First-principles data

Compound, Symmetry, Method, Result
BaSrBi, "P4/nmm, no. 129", r2SCAN+rVV10, volume of the unit cell 251.0 Å³; number of formula units Z 2; volume per atom 41.84 Å³
Cs₂NiAs₂, "Cmcm, no. 63", r2SCANh, unit-cell volume (20 atoms) 645.4 Å³
Ni₆Au₂NS, "R3̄m, no. 166", r²SCAN, cell volume V (hexagonal axes) 366.9 Å³; number of formula units Z 3
Cs₃NbOS₃, "R3m, no. 160", r2SCAN+rVV10, "unit-cell volume (hexagonal axes, Z = 3) 783.6 Å³"
CoAu₅Ga₂Bi₂, "P3m1, no. 156", PBEsol, unit cell volume (10 atoms) 203.8 Å³
Cr3Te4, C2/m, r2SCAN+rVV10, unit cell volume 343.8 Å³; number of atoms in the cell 14; volume per atom 24.56 Å³
SrCd2F6, P-31m, r2SCAN+D3(BJ), volume of the unit cell 147.6 Å³; number of atoms in the cell 9
Lu₃C₂, "P3̄m1, no. 164", optB88-vdW, cell volume V (Z = 1) 92.22 Å³
CsYHgSe₃, "Cmcm, no. 63", BLYP, cell volume V (Z = 4) 851.8 Å³
MgCdO2, P4/mmm, PBEsol, volume of the conventional unit cell (4 atoms) 46.36 Å³; volume per atom 11.59 Å³
Pt₄Au₂InGa, "P4/mmm, no. 123", PBEsol, conventional cell volume 253.9 Å³; number of atoms in the cell 16; volume per atom 15.87 Å³
BeAl2O4, Fd-3m, r²SCAN, cell volume V 455.3 Å³; number of atoms in the cell 56; volume per atom 8.130 Å³
AgSn₂, "P6₃/mmc, no. 194", optB88-vdW, unit cell volume 150.9 Å³; number of atoms in the cell 6
LaAuGe, "P6̄m2, no. 187", r²SCAN, unit cell volume 72.41 Å³; number of atoms in the cell 3
KNa₂Cu₃Te₃, "P4/nmm, no. 129", r2SCAN+rVV10, unit cell volume (Z = 2) 423.4 Å³
Pb2ZrTiO6, P4/mcc, PBEsol, unit cell volume (20 atoms) 260.3 Å³